When holes in LaAuSb2 (space group P4/nmm) is calculated with HSE06 + spin-orbit coupling, the absolute Seebeck coefficient S(T = 900 K) at doping level N = 1e+21 cm⁻³ is -34 uV/K.

We ran r2SCAN + spin-orbit coupling on holes in WSe2 (space group P-6m2) (remark: The undoped crystal's own electrons and holes change the coefficient by 10 μV/K or more up to 10¹⁸ per cm³ at 900 K, and the second set's often at heavier doping and lower temperature too. Those values hang on the gap, and on giving electrons and holes the same relaxation time. r2SCAN usually makes a gap too narrow. HSE06 gives these bands a gap of 1.42 eV) and found that its absolute Seebeck coefficient S(T = 900 K) at doping level N = 1e+18 cm⁻³ is 610 uV/K, its absolute Seebeck coefficient S(T = 900 K) at doping level N = 1e+19 cm⁻³ is 474 uV/K, its absolute Seebeck coefficient S(T = 900 K) at doping level N = 1e+20 cm⁻³ is 282 uV/K and its absolute Seebeck coefficient S(T = 900 K) at doping level N = 1e+21 cm⁻³ is 107 uV/K.

When holes in CaBi2O4 (space group C2/m) is calculated with HSE06 + spin-orbit coupling, the absolute Seebeck coefficient S(T = 900 K) at doping level N = 1e+18 cm⁻³ is 824 uV/K, the absolute Seebeck coefficient S(T = 900 K) at doping level N = 1e+19 cm⁻³ is 625 uV/K, the absolute Seebeck coefficient S(T = 900 K) at doping level N = 1e+20 cm⁻³ is 427 uV/K and the absolute Seebeck coefficient S(T = 900 K) at doping level N = 1e+21 cm⁻³ is 232 uV/K.

We ran r2SCAN + spin-orbit coupling on mobile electrons in La2Hf2O5S2 (space group I4/mmm) and found that its absolute Seebeck coefficient S(T = 900 K) at doping level N = 1e+18 cm⁻³ is -586 uV/K, its absolute Seebeck coefficient S(T = 900 K) at doping level N = 1e+19 cm⁻³ is -388 uV/K, its absolute Seebeck coefficient S(T = 900 K) at doping level N = 1e+20 cm⁻³ is -190 uV/K and its absolute Seebeck coefficient S(T = 900 K) at doping level N = 1e+21 cm⁻³ is -39 uV/K.

When holes in SrTa2O6 (space group Pnma) is calculated with HSE06 + spin-orbit coupling (remark: The holes are so heavy that they may hop rather than move in bands, which the calculation assumes), the absolute Seebeck coefficient S(T = 900 K) at doping level N = 1e+18 cm⁻³ is 862 uV/K, the absolute Seebeck coefficient S(T = 900 K) at doping level N = 1e+19 cm⁻³ is 664 uV/K, the absolute Seebeck coefficient S(T = 900 K) at doping level N = 1e+20 cm⁻³ is 465 uV/K and the absolute Seebeck coefficient S(T = 900 K) at doping level N = 1e+21 cm⁻³ is 268 uV/K.

When mobile electrons in alpha-NaVO3 (space group C2/c) is calculated with r2SCAN + spin-orbit coupling (remark: The electrons are so heavy that they may hop rather than move in bands, which the calculation assumes), the absolute Seebeck coefficient S(T = 900 K) at doping level N = 1e+18 cm⁻³ is -913 uV/K, the absolute Seebeck coefficient S(T = 900 K) at doping level N = 1e+19 cm⁻³ is -714 uV/K, the absolute Seebeck coefficient S(T = 900 K) at doping level N = 1e+20 cm⁻³ is -516 uV/K and the absolute Seebeck coefficient S(T = 900 K) at doping level N = 1e+21 cm⁻³ is -316 uV/K.

We ran HSE06 + spin-orbit coupling on mobile electrons in NH4LiBeF4 (space group Pna21) and found that its absolute Seebeck coefficient S(T = 900 K) at doping level N = 1e+18 cm⁻³ is -582 uV/K, its absolute Seebeck coefficient S(T = 900 K) at doping level N = 1e+19 cm⁻³ is -384 uV/K and its absolute Seebeck coefficient S(T = 900 K) at doping level N = 1e+20 cm⁻³ is -196 uV/K.

We ran HSE06 + spin-orbit coupling on holes in Ca3Al2Si2 (space group Immm) and found that its absolute Seebeck coefficient S(T = 900 K) at doping level N = 1e+18 cm⁻³ is -2 uV/K, its absolute Seebeck coefficient S(T = 900 K) at doping level N = 1e+19 cm⁻³ is -2 uV/K and its absolute Seebeck coefficient S(T = 900 K) at doping level N = 1e+21 cm⁻³ is -6 uV/K.

We ran HSE06 + spin-orbit coupling on holes in cubic Na3Sb and found that its absolute Seebeck coefficient S(T = 900 K) at doping level N = 1e+18 cm⁻³ is 563 uV/K, its absolute Seebeck coefficient S(T = 900 K) at doping level N = 1e+19 cm⁻³ is 516 uV/K, its absolute Seebeck coefficient S(T = 900 K) at doping level N = 1e+20 cm⁻³ is 323 uV/K and its absolute Seebeck coefficient S(T = 900 K) at doping level N = 1e+21 cm⁻³ is 152 uV/K.

When holes in CaGeO3 (space group C2/c) is calculated with r2SCAN + spin-orbit coupling, the absolute Seebeck coefficient S(T = 900 K) at doping level N = 1e+18 cm⁻³ is 795 uV/K, the absolute Seebeck coefficient S(T = 900 K) at doping level N = 1e+19 cm⁻³ is 596 uV/K, the absolute Seebeck coefficient S(T = 900 K) at doping level N = 1e+20 cm⁻³ is 398 uV/K and the absolute Seebeck coefficient S(T = 900 K) at doping level N = 1e+21 cm⁻³ is 201 uV/K.

When holes in MgAl2Se4 (space group I-4) is calculated with r2SCAN + spin-orbit coupling, the absolute Seebeck coefficient S(T = 900 K) at doping level N = 1e+18 cm⁻³ is 819 uV/K, the absolute Seebeck coefficient S(T = 900 K) at doping level N = 1e+19 cm⁻³ is 620 uV/K, the absolute Seebeck coefficient S(T = 900 K) at doping level N = 1e+20 cm⁻³ is 422 uV/K and the absolute Seebeck coefficient S(T = 900 K) at doping level N = 1e+21 cm⁻³ is 227 uV/K.

When holes in CuAuSe4 (space group P21/m) is calculated with r2SCAN + spin-orbit coupling (remark: The undoped crystal's own electrons and holes change the coefficient by 10 μV/K or more up to 10¹⁹ per cm³ at 300 K, up to 10²⁰ at 600 K and up to 10²⁰ at 900 K, and the second set's often at heavier doping and lower temperature too. Those values, of which some even have their sign reversed, hang on the gap, and on giving electrons and holes the same relaxation time. r2SCAN usually makes a gap too narrow. HSE06 gives these bands a gap of 0.52 eV), the absolute Seebeck coefficient S(T = 900 K) at doping level N = 1e+18 cm⁻³ is -39 uV/K, the absolute Seebeck coefficient S(T = 900 K) at doping level N = 1e+19 cm⁻³ is -13 uV/K, the absolute Seebeck coefficient S(T = 900 K) at doping level N = 1e+20 cm⁻³ is 150 uV/K and the absolute Seebeck coefficient S(T = 900 K) at doping level N = 1e+21 cm⁻³ is 101 uV/K.